SnSi3Ge2N8 (Pm) by LDA → unit cell volume (14 atoms) 163.0 Å³
Cu$_5$SnSb$_3$ (Imm2, #44) by LDA → unit cell volume (18 atoms) 311.6 Å³
VWO$_5$ (Amm2, #38) by HSE06 → unit cell volume 174.3 Å³, number of atoms in the cell 14
HfTiSi$_4$ (P2/c, #13) by PBE → unit cell volume 182.9 Å³, number of formula units Z 2, volume per atom 15.25 Å³
Sr$_3$PbS$_4$ (I4/mmm, #139) by r2SCAN+rVV10 → unit cell volume (16 atoms) 431.7 Å³
Zr$_2$W$_3$Al (R$\bar{3}$m, #166) by SevenNet-0 (machine-learned potential) → unit cell volume (hexagonal axes, Z = 3) 334.3 Å³
Y$_5$Ir$_2$Te$_2$ (Cmce, #64) by r2SCAN → unit cell volume (36 atoms) 943.6 Å³
TaNbRu$_6$ (P4/mmm, #123) by PET-OMat-S (machine-learned potential) → unit cell volume 118.5 Å³, number of formula units Z 1
tetragonal Nb$_5$Ge$_3$ by rVV10 → unit cell volume (32 atoms) 550.1 Å³, volume per atom 17.19 Å³
ScGaAl2O6 (R3) by PBEsol → unit cell volume (hexagonal axes) 290.6 Å³, number of formula units Z 3, volume per atom 9.687 Å³
Zr$_2$NiP (Amm2, #38) by PET-OMat-S (machine-learned potential) → unit cell volume (Z = 2) 133.7 Å³, volume per atom 16.71 Å³
Ba2BiNbO6 (R-3) by r2SCAN+D3(BJ)-ATM → unit cell volume (hexagonal axes) 470.0 Å³, number of formula units Z 3
Ca$_2$IrPtN$_2$ (Pmmm, #47) by PBEsol → unit cell volume (Z = 1) 97.95 Å³
Pt4GeSi3 (Pm) by PBE → unit cell volume 127.3 Å³, number of formula units Z 1, volume per atom 15.91 Å³
Pu2C3-type lanthanum sesquicarbide by PBE → unit cell volume (Z = 8) 685.5 Å³
Cd$_2$Hg$_2$SeTe$_3$ (Amm2, #38) by PBEsol → unit cell volume 526.9 Å³, number of formula units Z 2
ordered In$_{0.5}$Ga$_{0.5}$Sb (F$\bar{4}$3m, #216) by PBEsol → unit cell volume 2023 Å³, number of atoms in the cell 64, volume per atom 31.61 Å³
C3Ge2Si (Imm2) by PET-MAD-S 1.6 (machine-learned potential) → unit cell volume 140.2 Å³, number of formula units Z 2
CsKPdSi$_2$ (P$\bar{6}$m2, #187) by r2SCAN → unit cell volume 205.4 Å³, number of formula units Z 1
AcAuAl (Pnma, #62) by r2SCAN → unit cell volume 301.1 Å³, number of atoms in the cell 12
Mg$_2$Hg$_2$ZnS$_5$ (R3m, #160) by r2SCAN+D4 → unit cell volume (hexagonal axes) 691.7 Å³, number of formula units Z 3
CdSbS2Br (C2/m) by r2SCAN → unit cell volume 505.2 Å³, number of formula units Z 4, volume per atom 25.26 Å³
InGa4Sb5 (I-4) by PBEsol → unit cell volume 593.3 Å³, number of formula units Z 2
Si2C3 (R3m) by PET-MAD-S 1.6 (machine-learned potential) → unit cell volume (hexagonal axes, 30 atoms) 288.6 Å³